{"compound": "ZrO2 with a crystalline Ag overlayer, with 4.5 O/nm² at the interface", "method": "r2SCAN meta-GGA", "remark": "a learned potential made the glass; this method failed its lab check", "WF_eff [eV]": 6.044}
{"compound": "tetragonal Pt8Re", "space_group": "I4/mmm", "method": "AM05", "N(E) within ~0.2 eV of EF [states/eV per atom]": 1.306}